Simulation summary

DFT-r2SCAN predicts that β-ErH2 (Fm-3m) has a conventional cell volume (Z = 4) of 137.0 Å³ and a volume per atom of 11.42 Å³.
optB88-vdW gives ScYAsSb (R3m) a cell volume V (hexagonal axes, 12 atoms) of 299.2 Å³.
N12 gives Mg₂CdHgSe₄ (#8) a unit cell volume of 436.0 Å³, a number of atoms in the cell of 16 and a volume per atom of 27.25 Å³.
DFT (LDA) gives RuCoAl₂ (#4) a unit-cell volume of 100.2 Å³ and a number of formula units Z of 2.
MACE-MPA-0 (machine-learned potential) predicts that Ga₃PBi₂ (#119) has a unit cell volume of 340.4 Å³, a number of formula units Z of 2 and a volume per atom of 28.37 Å³.
DFT-r2SCAN predicts that FeAl₂Ge (#36) has a conventional cell volume of 228.6 Å³ and a number of atoms in the cell of 16.
DFT (LDA) gives Ba2OPo (P4/nmm) a cell volume of 246.8 Å³ and a number of atoms in the cell of 8.
MACE-MPA-0 (machine-learned potential) predicts that La₂Y₂Sc₃AlO₁₂ (#81) has a conventional cell volume (Z = 1) of 249.1 Å³.
DFT-r2SCAN gives Hf2N2Se (Immm) a cell volume of 173.4 Å³ and a number of formula units Z of 2.
DFT-r2SCAN gives SrLaAlSiO₆ (#216) a volume of the unit cell of 414.8 Å³, a number of atoms in the cell of 40 and a volume per atom of 10.37 Å³.
DFT-r2SCAN predicts that LaAuRuO₄ (#57) has a unit cell volume (28 atoms) of 408.2 Å³.
PET-OMat-S (machine-learned potential) predicts that SrAu₂Ga₂ (#70) has a cell volume V of 933.2 Å³ and a number of formula units Z of 8.
PET-OMat-S (machine-learned potential) gives MgZn₂Se₂Te (#44) a unit cell volume of 321.0 Å³ and a number of formula units Z of 2.
r²SCAN+rVV10 gives CsErSnI₆ (#149) a volume of the conventional unit cell of 442.1 Å³, a number of atoms in the cell of 9 and a volume per atom of 49.12 Å³.
DFT-r2SCAN predicts that SrTeF6 (I-4) has a unit cell volume of 1317 Å³, a number of formula units Z of 8 and a volume per atom of 20.58 Å³.
DFT-HSE06 gives Ca₂Co₃Au (#166) a volume of the unit cell (hexagonal axes) of 333.4 Å³ and a number of atoms in the cell of 18.